Calculated properties

We ran r2SCAN+U on Lu2Cu(SO4)2(TeO3)2 (space group #2) and found that its mean field temperature is 4.0 K, its Curie Weiss temperature is -4.2 K, its magnon bandwidth is 2.1 meV, its fastest magnon speed is 1.7 km/s and its slowest magnon speed is 0.07 km/s.